DFT results

DFT (r2SCAN) predicts that AuAsO$_2$ (space group No. 11) has a cell volume of 125.2 Å³, a number of formula units Z of 2 and a volume per atom of 15.64 Å³.
DFT (r2SCAN) gives RbCN (space group No. 160) a unit cell volume (hexagonal axes, 9 atoms) of 195.7 Å³.
DFT (r2SCAN) predicts that intermetallic Hf$_6$ZnSn$_2$ (space group No. 189) has a unit cell volume of 190.9 Å³ and a number of formula units Z of 1.
DFT (PBE) gives Ge$_5$Si$_{11}$ (space group No. 6) a volume of the unit cell of 341.3 Å³ and a number of formula units Z of 1.